r²SCAN+rVV10 run on amorphous Se-Si (46 at.% Si, balance Se) (remark: a learned potential made the glass; this method failed its lab check; its conductivities tend to be low) finished: thermal conductivity (Allen-Feldman, 100 K) = 0.150 W/(m K), thermal conductivity (Allen-Feldman, 150 K) = 0.170 W/(m K), thermal conductivity (Allen-Feldman, 200 K) = 0.181 W/(m K), thermal conductivity (Allen-Feldman, 250 K) = 0.188 W/(m K), thermal conductivity (Allen-Feldman, 400 K) = 0.197 W/(m K), thermal conductivity (Allen-Feldman, 500 K) = 0.199 W/(m K)
r²SCAN-L run on Mn3Fe3Ni [R3m] finished: DOS within ~0.4 eV of EF = 1.114 states/eV per atom, spin polarisation near the Fermi level = 11.35 %, highest spin magnetic moment among all atomic sites = 2.475 μB
PET-OMat-S (machine-learned potential) run on Mg2Hg2SeTe3 [P-4m2] finished: softest optical mode frequency at q = 0 (negative if unstable) = 20.86 cm-1
r2SCAN run on CdZn2HgSTe3 [Amm2] finished: mean atomic volume = 29.3 Å^3/atom
r²SCAN+U run on Ba4FeRuO8 [Cmmm], calculated at 600 K finished: heat-carrier mean free path (median) = 21 nm, median vg of heat-carrying phonons = 2.6 km s⁻¹, median relaxation time of heat-carrying phonons = 7.1 ps
r²SCAN+rVV10 run on CsBi2CuS4 [Cmc2_1] finished: single-crystal elastic constant C44 = 14.1 GPa, single-crystal elastic constant C55 = 20.6 GPa, single-crystal elastic constant C66 = 33.6 GPa
PBEsol run on TiIr2RhAl4 [R-3m], (11-20) surface, 6.4 Å film (remark: not the ground state) finished: surface energy per unit area = 1.81 J m-2
r²SCAN+rVV10 with HSE06 band edges run on P6/mmm YSi2(11-20) on Fd-3m La2Zr2O7(110) (remark: this method failed a lab check: a barrier's change between two metals on one substrate) finished: n-type Schottky barrier = 1.69 eV, p-type Schottky barrier = 3.86 eV
r2SCAN run on VWRh6 [P4/mmm] finished: density of states at the Fermi level = 0.58 per eV per atom
r2SCAN run on amorphous Se-Ge-S (19 at.% Ge and 8 at.% S, balance Se) (remark: a learned potential made the glass) finished: low-frequency dielectric constant = 8.149
r²SCAN+rVV10 with HSE06 band edges run on CaZnF4(001) (I4_1/a) with a CaGeN2(001) (I-42d) overlayer, lattice match 2 finished: valence band offset Ev(CaGeN2) − Ev(CaZnF4) = 4.47 eV, conduction band offset Ec(CaGeN2) − Ec(CaZnF4) = 0.660 eV
r²SCAN+U shifted to the HSE06 gap run on Co3Fe4(PO4)6 [P-1] finished: long-wavelength index of refraction = 1.86, high-frequency dielectric constant = 3.46, index of refraction at 589 nm = 1.92, zero-frequency electronic birefringence Δn(0) = 0.048, 589 nm birefringence = 0.057, reciprocal dispersive power = 16